Calculated properties

1. TbBi2O4Br (space group P4/mmm, no. 123), point defect Se_Br: r²SCAN with HSE06 band edges number of unpaired electrons per defect of charge 0 1, number of unpaired electrons per defect of charge -1 0.00
2. Mg6Se5S (space group C2/m, no. 12), vanadium at the magnesium position, 4i site at (0.26, 0, 0.75): r²SCAN with HSE06 band edges number of unpaired electrons per defect of charge +2 1, number of unpaired electrons per defect of charge +1 2, number of unpaired electrons per defect of charge 0 3
3. Sc2O2S (space group P63/mmc), N on O's site: r²SCAN with HSE06 band edges (remark: further charges may be stable) number of unpaired electrons per defect of charge 0 1, number of unpaired electrons per defect of charge -1 0.00
4. zinc orthoarsenate (Zn3(AsO4)2) (space group P2_1/c, no. 14), point defect Zn_i: r²SCAN with HSE06 band edges number of unpaired electrons per defect of charge +2 0.00, number of unpaired electrons per defect of charge +1 1, number of unpaired electrons per defect of charge 0 0.00
5. Sr2MgH6 (space group P-3m1, no. 164), point defect Sc_Mg: r²SCAN with HSE06 band edges (remark: further charges may be stable) number of unpaired electrons per defect of charge +1 0.00, number of unpaired electrons per defect of charge 0 1
6. cobalt diphosphide (CoP2) (space group P2_1/c, no. 14), point defect V_P, 4e Wyckoff site, (x, y, z) = (0.34, 0.63, 0.13): r²SCAN with HSE06 band edges number of unpaired electrons per defect of charge +1 0.00, number of unpaired electrons per defect of charge 0 1
7. Li7TaO6 (space group R3), Ta on Li's site, site 3a at 0 0 0: r²SCAN with HSE06 band edges number of unpaired electrons per defect of charge -2 0.00
8. SiN2 (space group Pa-3, no. 205), point defect O_N: r²SCAN with HSE06 band edges number of unpaired electrons per defect of charge +1 0.00, number of unpaired electrons per defect of charge 0 1, number of unpaired electrons per defect of charge -1 0.00
9. Mg3HgO4 (space group Cmmm, no. 65), point defect Li_Hg: r²SCAN with HSE06 band edges (remark: further charges may be stable; Its formation energy is below zero at every Fermi level, so either the crystal takes up this defect in bulk, or a competing phase that would limit it isn't listed) number of unpaired electrons per defect of charge 0 1, number of unpaired electrons per defect of charge -1 0.00
10. Sr2TiO3F2 (space group P4/nmm, no. 129), point defect N_O, 4f position, fractional coordinates 0.75, 0.25, 0.29: r²SCAN with HSE06 band edges (remark: further charges may be stable) number of unpaired electrons per defect of charge 0 1, number of unpaired electrons per defect of charge -1 0.00
11. LiNbCl6 (space group R-3), Li vacancy: r²SCAN+rVV10 with HSE06 band edges (remark: The perfect crystal gains by a distortion that a defect or a carrier set off in another calculation, so it is probably unstable at 0 K, and these numbers are for the undistorted form) number of unpaired electrons per defect of charge +1 0.00, number of unpaired electrons per defect of charge 0 1, number of unpaired electrons per defect of charge -1 0.00
12. Sr2TiO(PO4)2 (space group Cc, no. 9), point defect N_O, Wyckoff position 4a (0.38, 0.13, 0.29): r²SCAN with HSE06 band edges number of unpaired electrons per defect of charge +3 0.00, number of unpaired electrons per defect of charge +2 1, number of unpaired electrons per defect of charge +1 0.00, number of unpaired electrons per defect of charge -1 0.00
13. SrCa3Hf4O12 (space group Pm, no. 6), point defect La_Sr: r²SCAN with HSE06 band edges (remark: further charges may be stable) number of unpaired electrons per defect of charge +1 0.00, number of unpaired electrons per defect of charge 0 1
14. La4N2Se3 (space group C2/c, no. 15), point defect Zr_La, Wyckoff position 8f (0.16, 0.42, 0.57): r²SCAN+rVV10 with HSE06 band edges (remark: further charges may be stable) number of unpaired electrons per defect of charge +1 0.00, number of unpaired electrons per defect of charge 0 1
15. Zn2Sn2As3P (space group C2, no. 5), point defect Fe_Sn: r²SCAN+rVV10 with HSE06 band edges number of unpaired electrons per defect of charge 0 4, number of unpaired electrons per defect of charge -1 5
16. Ag4SiO4 (space group P42/n), interstitial H: r²SCAN with HSE06 band edges number of unpaired electrons per defect of charge +1 0.00, number of unpaired electrons per defect of charge 0 1, number of unpaired electrons per defect of charge -1 0.00
17. barium cadmium tantalate (Ba3CdTa2O9) (space group P-3m1, no. 164), point defect K_Ba, crystallographic site 2d, x/a = 1/3, y/b = 2/3, z/c = 0.34: r²SCAN with HSE06 band edges number of unpaired electrons per defect of charge +1 0.00, number of unpaired electrons per defect of charge 0 1, number of unpaired electrons per defect of charge -1 0.00
18. Y4Hf3O12 (space group P-1, no. 2), point defect Hf_i: r²SCAN with HSE06 band edges (remark: further charges may be stable) number of unpaired electrons per defect of charge +4 0.00, number of unpaired electrons per defect of charge +2 0.00, number of unpaired electrons per defect of charge +1 1
19. Cd5OS4 (space group I-4m2, no. 119), point defect Li_Cd, 4e Wyckoff site, (x, y, z) = (0, 0, 0.22): r²SCAN with HSE06 band edges (remark: further charges may be stable) number of unpaired electrons per defect of charge 0 1, number of unpaired electrons per defect of charge -1 0.00
20. Y4Si2O7S3 (space group I41/amd), Zr on Y's site, site 16g at 0.17 0.42 0.88: r²SCAN with HSE06 band edges (remark: further charges may be stable) number of unpaired electrons per defect of charge +1 0.00, number of unpaired electrons per defect of charge 0 1
21. La3AgSiSe7 (space group P63), Al on Si's site: r²SCAN with HSE06 band edges (remark: further charges may be stable) number of unpaired electrons per defect of charge 0 1, number of unpaired electrons per defect of charge -1 0.00
22. zircon-type ScVO4 (space group I41/amd), Sc on V's site: r²SCAN with HSE06 band edges number of unpaired electrons per defect of charge +4 0.00, number of unpaired electrons per defect of charge +3 1, number of unpaired electrons per defect of charge +1 1, number of unpaired electrons per defect of charge 0 0.00, number of unpaired electrons per defect of charge -2 0.00
23. Mg2ZnO3 (space group Cmc2_1, no. 36), point defect Li_Mg: r²SCAN with HSE06 band edges (remark: further charges may be stable) number of unpaired electrons per defect of charge 0 1, number of unpaired electrons per defect of charge -1 0.00
24. BaMg3(CO3)4 (space group R32, no. 155), point defect Ba_Mg: r²SCAN with HSE06 band edges (remark: further charges may be stable) number of unpaired electrons per defect of charge +1 1, number of unpaired electrons per defect of charge 0 0.00